We ran PBEsol on Cs3RbAuI2Cl (space group Pm) and found that its volume of the unit cell (8 atoms) is 379.3 Å³ and its volume per atom is 47.41 Å³.